DFT results

Na₃RhH₆ (#62) by r2SCAN → hull distance 0.0 meV/atom, cohesive energy (E_coh) 2.68 eV/atom, crystallographic density Dx 2.58 g cm⁻³
CsK2(O2)3 (P6/mmm) by r2SCAN → ΔE to next VB (same spin) 0.09 eV
largely disordered RuTl electrode on amorphous Al₂O₃, with 7 O/nm² at the interface by r2SCAN (remark: a learned potential made the glass) → metal work function after separation from the dielectric 3.952 eV
Fr4OsO4 (I4/m) by HSE06 → largest unsigned sphere-projected magnetic moment among osmium sites 0.86 μ_B, largest unsigned sphere-projected magnetic moment among oxygen sites 0.13 μ_B